Computed values

compound & symmetry & method & energy above hull (E_hull) [meV per atom] & cohesive energy [eV atom⁻¹] & N(EF) [per eV per atom] & γ_band [mJ/(mol K²)] & D_calc [g/cm^3] \\
\hline
Mg6PdIn3 & P21/m & r2SCAN meta-GGA & 39 & 2.39 & 0.36 & 8.4 & 4.70 \\